Simulation summary

Calculations on PtTe2 (platinum ditelluride) (P-3m1, #164) (start: PBEsol) with G0W0 from PBEsol yield an electron lifetime at 2 eV (G0W0 on PBEsol) of 4.7 fs, a PBEsol+G₀W₀ inelastic mean free path (IMFP) of 2 eV electrons of 3.5 nm, a G0W0/PBEsol hot-hole lifetime at 2 eV of 9.7 fs, a hole IMFP at 2 eV from PBEsol-based G0W0 of 6.3 nm and a PBEsol+G₀W₀ inelastic mean free path (IMFP) of 5 eV electrons of 2.2 nm.
Calculations on NaCl-type yttrium monotelluride (start: PBEsol) with G0W0 from PBEsol yield an electron lifetime at 2 eV (G0W0 on PBEsol) of 2.8 fs, a PBEsol+G₀W₀ inelastic mean free path (IMFP) of 2 eV electrons of 1.3 nm and a PBEsol+G₀W₀ inelastic mean free path (IMFP) of 5 eV electrons of 0.7 nm.